First-principles data

compound	space group	functional	unit cell volume [Å³]	number of formula units Z
HgCdSeTe	I212121, #24	PET-OMAD-S (machine-learned potential)	502.3	4